K2HI (space group #62) was studied in r²SCAN+rVV10, where its mean phonon frequency (K) equals 103 cm-1, its mean phonon frequency (H) equals 617 cm-1 and its mean phonon frequency (I) equals 57 cm-1. Within r²SCAN+rVV10, Sr2GaSiP (space group P21/m) (remark: without LO-TO splitting) is found to have a highest zone-center phonon of 379 cm-1. Within DFT (r2SCAN), ScPtSi2 (space group #62) is found to have a colour CIELAB (L*) of 74, a colour CIELAB (a*) of -1, a colour CIELAB (b*) of 5 and a colour CIELAB (C*) of 5. Co3Al2B2 (space group #65) was studied in DFT (r2SCAN), where its volume equals 9.7 Å³/atom. Within DFT (r2SCAN), Ni2GeO4 (space group #227) is found to have a density of 6.07 g/cm³, an energy above competing phases of -47 meV/atom and a cohesive energy of 5.01 eV/atom. Within r²SCAN+rVV10, CsCeCdS3 (space group #63) is found to have a mean Bader basin volume (Cs) of 38.2 Å³, a mean Bader basin volume (Ce) of 20.3 Å³, a mean Bader basin volume (Cd) of 19.1 Å³ and a mean Bader basin volume (S) of 34.0 Å³. SnSO4 (space group #2) was studied in hybrid DFT (HSE06), where its theoretical least direct gap equals 5.26 eV, its theoretical band gap with spin-orbit coupling equals 4.86 eV and its theoretical least direct gap with spin-orbit coupling equals 5.21 eV. HfNbNi2Si4 (space group P4mm) was studied in DFT (r2SCAN), where its site moments (Hf) equals 0.10 μB, its site moments (Nb) equals 0.08 μB and its site moments (Ni) equals 0.47 μB. Within r²SCAN+SOC, conduction electrons in K3ZnH5 (space group #140) is found to have a Seebeck coefficient at 600 K (doping 1e+18 per cm³) of -656 μV/K, a Seebeck coefficient at 600 K (doping 1e+19 per cm³) of -458 μV/K, a Seebeck coefficient at 600 K (doping 1e+20 per cm³) of -263 μV/K and a Seebeck coefficient at 600 K (doping 1e+21 per cm³) of -95 μV/K. PbIn2SnO6 (space group R-3) (at 6 GPa) was studied in r²SCANh, where its theoretical band gap equals 2.95 eV. BaSc2(P2O7)2 (space group #2) was studied in DFT (r2SCAN), where its shear modulus equals 38.2 GPa, its Young's modulus equals 90.2 GPa, its Poisson ratio equals 0.18, its density equals 3.15 g/cm³, its hydrostatic bulk modulus equals 45.0 GPa and its universal anisotropy index equals 0.80. Within DFT (PBEsol), LaRh2PtB (space group #123) is found to have a density of states within about 0.2 eV of the Fermi level of 0.190 states/eV per atom, a shear modulus (Hill average) of 57.94 GPa, a Young's modulus (Hill average) of 157.5 GPa, an elastic constant C11 of 286.6 GPa, an elastic constant C12 of 146.8 GPa and an elastic constant C13 of 119.5 GPa. Sc3Ga2Al (space group Cmmm) was studied in DFT (r2SCAN), where its volume equals 18.8 Å³/atom. Within DFT (r2SCAN), Ga2Rh4O9 (space group P-3c1) (temperature: 300) is found to have a lattice thermal conductivity in its best direction at 300 K by the Boltzmann equation in r2SCAN of 26.49 W/(m K), a mean lattice thermal conductivity with one isotope of each element at 300 K by the Boltzmann equation in r2SCAN of 25.40 W/(m K), a share of the heat-carrying phonons' scattering that is by four-phonon collisions at 300 K by the Boltzmann equation in r2SCAN of 3.2 %, a free path beyond which half of the heat is carried at 300 K by the Boltzmann equation in r2SCAN of 159.1 nm, a lattice thermal conductivity along a at 300 K by the Boltzmann equation in r2SCAN of 26.49 W/(m K) and a lattice thermal conductivity along b at 300 K by the Boltzmann equation in r2SCAN of 26.49 W/(m K). Ag6NiRh2Au3 (space group #65) was studied in DFT (PBEsol), where its magnetic moment equals 0.09 μB/atom. Ag2Sc2S3Se (space group #5) (+2% biaxial strain in the (001) plane) was studied in DFT (PBEsol) (remark: without LO-TO splitting), where its highest zone-center phonon equals 347 cm-1.